Calculated properties

Calculations on rhombohedral BaBiO3 [R-3] with r²SCAN yield a theoretical density of 7.90 g/cm^3, a formation energy ΔEcp relative to the most competing phases of -20 meV atom⁻¹ and a cohesive energy per atom of 4.56 eV/atom. In the lab, BaBiO3 (orthorhombic) shows a density of 7.88 g/cm³.